Simulation summary

HSE06 gives K2MnCl2F2 in I4/mmm, #139 a theoretical direct band gap of 5.81 eV. PBEsol gives the manganese nickel molybdenum oxide Mn2NiMoO6 in R3, #146 (pressure: 2 GPa) (remark: doubtful) a DOS within ~0.2 eV of EF of 0.593 states/eV per atom, a spin polarization ratio near the Fermi energy of 12.54 % and a maximum site-projected spin moment of 3.324 μ_B. r²SCAN+rVV10 predicts that Sc4Bi2SbSe in P2/m, #10 has a bulk modulus K of 72 GPa. r2SCAN gives TiMnCo2Rh2Al2 in P-4m2, #115 a magnitude of CQ(Mn) of 2.94 MHz, a highest pure quadrupole resonance frequency of manganese of 0.881 MHz, a Co-site Vzz of -1.76 ×10²¹ V/m², a ηQ(Co) of 0.33, a magnitude of CQ(Co) of 17.8 MHz and a highest pure quadrupole resonance frequency of cobalt of 3.78 MHz.